When Pt5O8 (F-43m) is calculated with PET-OMat-S (machine-learned potential), the unit cell volume (Z = 4) is 726.5 Å³ and the volume per atom is 13.97 Å³. We ran PET-MAD-S 1.6 (machine-learned potential) on HfNScZr2 (P4/mmm, no. 123) and found that its unit cell volume (Z = 1) is 93.89 Å³. When AuLi2 (Immm, no. 71) is calculated with PET-OMAD-S (machine-learned potential), the unit cell volume (Z = 2) is 89.38 Å³. When (SBr2Cl)(SO3Cl) (P-1) is calculated with r2SCAN+D4, the unit cell volume (18 atoms) is 408.6 Å³ and the volume per atom is 22.70 Å³. When As2O2Sr3Te4 (C2, no. 5) is calculated with r2SCAN+rVV10, the unit cell volume is 596.9 Å³, the number of formula units Z is 2 and the volume per atom is 27.13 Å³. When Ga3Ir4TiY2 (P-4m2, no. 115) is calculated with r²SCAN, the unit cell volume is 181.1 Å³ and the number of atoms in the cell is 10. We ran GFN1-xTB (tight binding) on In5AlN6 (P3m1) and found that its unit cell volume (Z = 1) is 198.6 Å³ and its volume per atom is 16.55 Å³. When Ga4Pd4Y3 (Immm, no. 71) is calculated with PET-MAD-S 1.6 (machine-learned potential), the unit cell volume is 414.7 Å³, the number of atoms in the cell is 22 and the volume per atom is 18.85 Å³. We ran GGA-PBEsol on antifluorite magnesium germanide and found that its unit cell volume (12 atoms) is 257.1 Å³. We ran PET-OMAD-S (machine-learned potential) on CoRuSc2 (Fm-3m, no. 225) and found that its unit cell volume (16 atoms) is 242.9 Å³. When AuInSn2 (I-4m2, no. 119) is calculated with PET-OMat-S (machine-learned potential), the unit cell volume (8 atoms) is 198.8 Å³. When Fe3Nb2O12Ti2 (C2/m, no. 12) is calculated with GGA-PBE, the unit cell volume (Z = 2) is 430.2 Å³ and the volume per atom is 11.32 Å³. When antiperovskite Co3MgC (Pm-3m) is calculated with HSE (remark: doubtful), the unit cell volume is 58.06 Å³ and the number of formula units Z is 1. We ran r²SCAN on LiLuTe2 (P3m1, no. 156) and found that its unit cell volume (4 atoms) is 121.5 Å³ and its volume per atom is 30.37 Å³. We ran PET-OMAD-S (machine-learned potential) on RuSeTe (Pmn21) and found that its unit cell volume (6 atoms) is 121.9 Å³. When InLaPd2 (Fm-3m, no. 225) is calculated with GGA-PBE, the unit cell volume is 348.2 Å³, the number of formula units Z is 4 and the volume per atom is 21.76 Å³. When YScSiS (Cmcm) is calculated with GGA-PBEsol, the unit cell volume is 303.8 Å³, the number of formula units Z is 4 and the volume per atom is 18.99 Å³. We ran r²SCAN on VCu2Zn (P4/mmm) and found that its unit cell volume (Z = 8) is 399.0 Å³. We ran PET-OMat-S (machine-learned potential) on CrN2Ta2W (P4mm, no. 99) and found that its unit cell volume (Z = 1) is 71.50 Å³. When Bi3InO16Ta4 (P1, no. 1) is calculated with r²SCAN, the unit cell volume (24 atoms) is 315.6 Å³. When BiMnO5V (P-1, no. 2) is calculated with r2SCAN+U, the unit cell volume is 226.1 Å³ and the number of formula units Z is 2. When GeO4Sn (P2_1/c, no. 14) is calculated with GGA-PBEsol, the unit cell volume is 133.6 Å³ and the number of formula units Z is 2. We ran MEAM (force field) on Co7Ni (Fm-3m, no. 225) and found that its unit cell volume (32 atoms) is 352.8 Å³. When Fe4GeSiZr (Cmmm, no. 65) is calculated with HISS (remark: doubtful), the unit cell volume (Z = 4) is 404.1 Å³. We ran BEEF-vdW on LuSi (lutetium monosilicide) (Cmcm, no. 63) and found that its unit cell volume (Z = 4) is 160.2 Å³. We ran SevenNet-0 (machine-learned potential) on scheelite-type silver perrhenate and found that its unit cell volume (Z = 4) is 360.7 Å³. When CIn5N4 (I4/m, no. 87) is calculated with PET-OMAD-S (machine-learned potential), the unit cell volume (20 atoms) is 256.1 Å³. We ran OFR2 on Mg2SiO4 (magnesium orthosilicate) (Cmc2_1, no. 36) and found that its unit cell volume (28 atoms) is 242.7 Å³ and its volume per atom is 8.667 Å³. When ordered TiIn0.2Al0.8 (P4/mmm, no. 123) is calculated with vdW-DF3-opt2, the unit cell volume is 164.8 Å³ and the number of atoms in the cell is 10. When ReRh3W2 (P2/m, no. 10) is calculated with r²SCAN, the unit cell volume is 86.46 Å³ and the number of formula units Z is 1. When Ag4LiZn3 (Im-3m, no. 229) is calculated with r²SCAN, the unit cell volume (Z = 2) is 246.0 Å³. When InPd3Y2 (P4/mmm, no. 123) is calculated with PET-OMat-S (machine-learned potential), the unit cell volume (Z = 1) is 122.9 Å³ and the volume per atom is 20.48 Å³.